Calculated properties

[r2SCAN meta-GGA] Pt6SiGe3 (C2/m): mean nearest-neighbour (NN) distance of germanium for a coordination number of 7 = 2.579 Å, mean nearest-neighbour (NN) distance of silicon for a coordination number of 7 = 2.566 Å